First-principles data

orthorhombic beryllium dibromide (BeBr₂) [Ibam]
functional: r²SCAN+rVV10
E_form: -1.14 eV/atom
lab value: formation enthalpy = -356 kJ/mol (298 K)

tetragonal Ta-Co compound Ta₃Co₂ [I4/mmm]
functional: MACE-MPA-0 (machine-learned potential)
E_form: -0.07 eV/atom

tetragonal MgCdSn₂P₄ (magnesium cadmium tin phosphide) [I4̄]
functional: r²SCAN
E_form: -0.30 eV/atom

monoclinic C₇H₆AgF₃N₄O₃S [P2₁]
functional: r²SCAN+rVV10
E_form: -0.48 eV/atom

rhombohedral NaMo₃Tc₃Te₃Se₅ [R3]
functional: r²SCAN+rVV10
E_form: -0.60 eV/atom

monoclinic MgAu₈Ge₂ (magnesium gold germanide) [C2/m]
functional: r²SCAN
E_form: -0.06 eV/atom

cubic RaNp₂N₄ (radium neptunium nitride) [Fd3̄m]
functional: r²SCAN
E_form: -1.28 eV/atom

orthorhombic Pt-Zn compound Pt₃Zn₅ [Cmmm]
functional: HSE
remark: doubtful: it includes the strain energy of another functional's geometry
E_form: -0.59 eV/atom